First-principles data

Within r2SCAN shifted to the HSE06 gap, orthorhombic Dy3ReO7 [C2221, No. 20] is found to have a na(589 nm) of 2.17, a refractive index for 589 nm light polarised parallel to the b-axis of 2.33 and a refractive index nc at 589 nm of 2.23. Within r2SCAN+U+rVV10, monoclinic KCuVCl6 [C2, No. 5] is found to have a site-resolved magnetic moment (Cu) of -0.58 Bohr magnetons and a site-resolved magnetic moment (V) of 1.71 Bohr magnetons. orthorhombic Hf3C2N [Immm, No. 71] was studied in r2SCAN, where its V/N equals 12.2 Å³/atom. triclinic Hf7N8 [P-1, No. 2] was studied in r2SCAN, where its V/N equals 12.2 Å³/atom. Within r2SCAN+rVV10, tetragonal NaAlTe2 [I4/mcm, No. 140] (at 300 K) is found to have a third-order force as a percentage of the second-order force for classical thermal displacements of 21, a four-phonon share of heat-carrying phonon scattering in per cent of 32 and a percentage of κ_lat carried by phonon coherences of 14. P-type carriers in monoclinic BaHf(AsO4)2 [C2/m, No. 12] was studied in HSE06 + SOC, where its Seebeck coefficient S at room temperature and doping concentration 1e+18 cm⁻³ equals 726 uV/K, its Seebeck coefficient S at room temperature and doping concentration 1e+19 cm⁻³ equals 528 uV/K, its Seebeck coefficient S at room temperature and doping concentration 1e+20 cm⁻³ equals 330 uV/K and its Seebeck coefficient S at room temperature and doping concentration 1e+21 cm⁻³ equals 139 uV/K. Within r2SCAN+rVV10, monoclinic Rb2TlPaTe4 [P2/m, No. 10] is found to have an energy above the convex hull of 1 meV per atom, a cohesive energy Ec of 3.63 eV/atom, a density of 5.85 g cm⁻³ and a formation energy with SOC of -1.016 eV/atom. The (100) surface of Cu2GaAlS4 [I-4] was studied in r2SCAN, where its surface energy equals 0.99 J/m². monoclinic Sr2AcSbO6 [P21/c, No. 14] was studied in r2SCAN, where its average electron effective mass equals 0.41 m_e. tetragonal GaAl2PAs2 [I-4m2, No. 119] was studied in PET-MAD-S 1.6 (machine-learned potential), where its formation energy per atom equals -0.59 eV/atom. Within r2SCAN, rhombohedral cesium hexafluorovanadate(V) [R-3m, No. 166] is found to have an average electron effective mass of 22.00 m_e. Within HSE06, as a correction to r2SCAN+rVV10, the (01-18) surface of CuPt-ordered GaAlAs2 [R3m] is found to have a surface IP_HSE06 of 5.53 eV and a surface EA (HSE06) of 3.76 eV. Zr2S3 [C2/m] was studied in r2SCAN, where its mean density of states in a window of roughly ±0.2 eV centred on EF equals 0.470 states/eV per atom. Within r2SCAN+rVV10, RbBiZnS3 [P21/m] is found to have a V/N of 28.1 Å³/atom. Within r2SCAN, trigonal Ca3LaZn8 [P3m1, No. 156] is found to have a Ca 3d partial density of states at the Fermi level per eV per Ca atom of 0.52, a La 5d partial density of states at the Fermi level per eV per La atom of 0.84, a La 4f partial density of states at the Fermi level per eV per La atom of 0.12 and a Zn 3d partial density of states at the Fermi level per eV per Zn atom of 0.008. Within r2SCAN+rVV10, Hf0.76Si0.24O2 glass (remark: a learned potential made the glass) is found to have a mean Born effective charge of hafnium of 4.86 e, a mean Born effective charge of oxygen of -2.27 e and a mean Born effective charge of silicon of 3.58 e. Within r2SCAN, orthorhombic Ag2HgSnS2Se2 [Fmm2, No. 42] (remark: doubtful) is found to have a median photon energy of the optical transitions of 3.324 eV. Within r2SCAN, Sc12Fe6Al [Im-3] is found to have a scandium electric field gradient (Vzz) of -2.75 ×10²¹ V/m², an EFG asymmetry parameter η at the Sc site of 0.17, a Sc quadrupolar coupling magnitude of 14.6 MHz, a max. NQR freq. (Sc) of 3.13 MHz, an iron electric field gradient (Vzz) of -5.24 ×10²¹ V/m² and an EFG asymmetry parameter η at the Fe site of 0.45. Experiment gives unstrained TiSi (Pnma) a band gap of 0 eV (metallic, no gap). Within PBEsol+DMFT, FeB-type titanium monosilicide (+1% biaxial strain in the (001) plane, other dimensions held) is found to have a calculated band gap of 0.00 eV. Within r2SCAN, monoclinic Cu2MgSiSe2S2 [C2, No. 5] (at 600 K) is found to have a lattice thermal conductivity along the a axis within a single 100 nm grain of 1.3 W/mK, a b-axis lattice thermal conductivity of a single 100 nm grain of 1.3 W/mK and an intragrain lattice thermal conductivity along c for a grain size of 100 nm of 1.4 W/mK. Mobile electrons in orthorhombic MgAlON [Pca21, No. 29] was studied in r2SCAN + SOC, where its Seebeck coefficient S at T = 600 K and doping concentration 1e+18 cm⁻³ equals -443 uV/K, its Seebeck coefficient S at T = 600 K and doping concentration 1e+19 cm⁻³ equals -250 uV/K and its Seebeck coefficient S at T = 600 K and doping concentration 1e+20 cm⁻³ equals -91 uV/K. Within r2SCAN, cubic Ba2YbSbO6 [Fm-3m, No. 225] is found to have a depth of the other spin channel's band edge below the valence band maximum of 0.48 eV and an E_CBM(opposite spin) − E_CBM of 3.21 eV. Within r2SCAN + SOC, orthorhombic MgSn2O3 [Pnma, No. 62] is found to have a σaa/τ at zero doping and T = 600 K of 2e-05 ×10¹⁸ per Ω m s, a σaa/τ at zero doping and T = 900 K of 0.0023 ×10¹⁸ per Ω m s, an intrinsic σ/τ along b at 600 K of 1.9e-05 ×10¹⁸ per Ω m s, an intrinsic σ/τ along b at 900 K of 0.0022 ×10¹⁸ per Ω m s, an intrinsic c-axis conductivity per unit relaxation time (σc/τ) at T = 600 K of 5.3e-05 ×10¹⁸ per Ω m s and an intrinsic c-axis conductivity per unit relaxation time (σc/τ) at T = 900 K of 0.0053 ×10¹⁸ per Ω m s. Ge0.17Sb0.48Te0.35 glass was studied in r2SCAN with HSE06's shift (remark: a learned potential made the glass), where its index of refraction (n) for 1550 nm light equals 5.834.